Computed values

Ag3BiTe4 [C2/m, No. 12]; DFT-HSE06; E_form -0.09 eV/atom
YZn3Ru2 [Cmmm, No. 65]; DFT-r2SCAN; E_form -0.25 eV/atom
La4BBrCl4 [C2/m, No. 12]; r2SCAN+rVV10; E_form -1.94 eV/atom
Li2Zn4O5 [Pnnm, No. 58]; DFT-r2SCAN; E_form -1.73 eV/atom